{"compound": "Na₂B₂S₇", "space_group": "C2/c", "method": "r²SCAN", "energy separation between the two highest valence bands [eV]": 0.11}
{"compound": "Sr₄NpN₅", "space_group": "I4", "method": "r²SCAN", "energy separation between the two highest valence bands [eV]": 0.18}
{"compound": "K₄Ba₂SnP₄", "space_group": "Cc", "method": "r2SCAN+rVV10", "energy separation between the two highest valence bands [eV]": 0.00}
{"compound": "TlAlO₂", "space_group": "Fd3̄m", "method": "r²SCAN", "energy separation between the two highest valence bands [eV]": 0.00}
{"compound": "half-Heusler ZrPtPb", "method": "r²SCAN", "energy separation between the two highest valence bands [eV]": 0.00}
{"compound": "C₇H₁₂Ag₃N₃O₆S", "space_group": "P1̄", "method": "r2SCAN+rVV10", "energy separation between the two highest valence bands [eV]": 0.22}
{"compound": "CsPrSiTe4", "space_group": "P21/m", "method": "r2SCAN+rVV10", "energy separation between the two highest valence bands [eV]": 0.26}
{"compound": "ScMoO4Cl", "space_group": "C2/m", "method": "r²SCAN", "energy separation between the two highest valence bands [eV]": 0.00}
{"compound": "ZnSbF₅", "space_group": "P2₁/c", "method": "r²SCAN", "energy separation between the two highest valence bands [eV]": 0.00}
{"compound": "Cs₃ScF₆", "space_group": "P4/mnc", "method": "r²SCAN", "energy separation between the two highest valence bands [eV]": 0.00}
{"compound": "K₆CdO₄", "space_group": "P6₃mc", "method": "r²SCAN", "energy separation between the two highest valence bands [eV]": 0.00}
{"compound": "RbLi₂Mg₂F₇", "space_group": "I4/mmm", "method": "r²SCAN", "energy separation between the two highest valence bands [eV]": 0.00}
{"compound": "C₇H₁₂Cl₃NO₄", "space_group": "P1̄", "method": "r2SCAN+rVV10", "energy separation between the two highest valence bands [eV]": 0.04}
{"compound": "Ba₄N₂IBr", "space_group": "R3̄m", "method": "r2SCAN+rVV10", "energy separation between the two highest valence bands [eV]": 0.01}
{"compound": "K₅ReO₆", "space_group": "C2/m", "method": "r²SCAN", "energy separation between the two highest valence bands [eV]": 0.00}
{"compound": "K₃MnCrO₈", "space_group": "R3m", "method": "r²SCAN", "energy separation between the two highest valence bands [eV]": 0.03}
{"compound": "RbK3Cu2P2", "space_group": "Pm", "method": "r2SCAN+rVV10", "energy separation between the two highest valence bands [eV]": 0.24}
{"compound": "C₁₆H₁₄Cl₂Mo₂N₆O₅", "space_group": "P1̄", "method": "r2SCAN+rVV10", "energy separation between the two highest valence bands [eV]": 0.06}
{"compound": "AgMoO3F", "space_group": "P21/m", "method": "r²SCAN", "energy separation between the two highest valence bands [eV]": 0.00}
{"compound": "NaInBr₃", "space_group": "R3", "method": "r2SCAN+rVV10", "energy separation between the two highest valence bands [eV]": 1.39}
{"compound": "C₂HAg₂ClN₂S₂", "space_group": "P2₁/c", "method": "r2SCAN+rVV10", "energy separation between the two highest valence bands [eV]": 0.00}
{"compound": "LaTa(PO₄)₂(SO₄)", "space_group": "Cc", "method": "r²SCAN", "energy separation between the two highest valence bands [eV]": 0.18}
{"compound": "TeS₂", "space_group": "C2", "method": "r2SCAN+rVV10", "energy separation between the two highest valence bands [eV]": 0.93}
{"compound": "Ca₄MgAl₂Si₃O₁₄", "space_group": "P1", "method": "r²SCAN", "energy separation between the two highest valence bands [eV]": 0.16}